Computed values

* orthorhombic YRhPt (space group Imma, no. 74): MACE-MPA-0 (machine-learned potential) unit cell volume 223.6 Å³, number of atoms in the cell 12, volume per atom 18.63 Å³
* orthorhombic RbDyZnTe3 (space group Cmcm, no. 63): r2SCAN unit cell volume (Z = 4) 838.3 Å³
* BaGa8 (space group I4/mmm): r2SCAN conventional cell volume 390.6 Å³, number of atoms in the cell 18
* Zn3SeS2 (space group I-4m2): r2SCAN unit cell volume (12 atoms) 247.0 Å³
* rhombohedral Mg2Rh3Si (space group R-3m, no. 166): r2SCAN volume of the conventional unit cell (hexagonal axes) 274.3 Å³, number of formula units Z 3
* orthorhombic NbAu5 (space group Cmmm, no. 65): r2SCAN+rVV10 volume of the conventional unit cell (12 atoms) 208.4 Å³
* RbTiO(AsO4) (space group Pna21): PBE cell volume V 993.9 Å³, number of formula units Z 8
* trigonal AgAsP2S6 (space group P-31c, no. 163): r2SCAN+rVV10 unit-cell volume 424.6 Å³, number of atoms in the cell 20
* NiGaSe2 (space group Pmn21): r2SCAN volume of the conventional unit cell 167.4 Å³, number of formula units Z 2, volume per atom 20.92 Å³
* orthorhombic TiWCu3Ni3 (space group Pmm2, no. 25): PET-OMat-S (machine-learned potential) unit cell volume 100.9 Å³, number of atoms in the cell 8, volume per atom 12.61 Å³
* monoclinic GaAlB2P4 (space group Pm, no. 6): MACE-MPA-0 (machine-learned potential) conventional cell volume 127.4 Å³, number of formula units Z 1
* tetragonal MgVPd2 (space group P4/mmm, no. 123): PET-OMAD-S (machine-learned potential) unit cell volume 58.14 Å³, number of formula units Z 1